Computed values

| compound | space group | functional | remark | result |
|---|---|---|---|---|
| skutterudite CoAs3 | Im-3 | BEEF-vdW | - | unit cell volume 575.7 Å³; number of atoms in the cell 32 |
| WMo2S4Se2 | Cm | SevenNet-l3i5+D3(BJ) (machine-learned potential) | - | unit cell volume 324.4 Å³; number of atoms in the cell 18 |
| LaPd2Ga2 | P4/nmm | r²SCAN | - | unit cell volume (10 atoms) 196.1 Å³ |
| Ge3N4 | I-43d | MS-PBEl | - | unit cell volume (28 atoms) 317.6 Å³ |
| MnSe | P6_3/mmc | revPBE | not the ground state | unit cell volume 81.82 Å³; number of formula units Z 2; volume per atom 20.45 Å³ |
| Hf2ZrNbN4 | I-4m2 | GGA-PBEsol | - | unit cell volume (16 atoms) 180.5 Å³ |
| Zr2PtSi2 | Immm | r²SCAN | - | unit cell volume (Z = 2) 169.3 Å³; volume per atom 16.93 Å³ |
| GeSi5 | P3m1 | rSCAN | - | unit cell volume (Z = 1) 123.3 Å³; volume per atom 20.54 Å³ |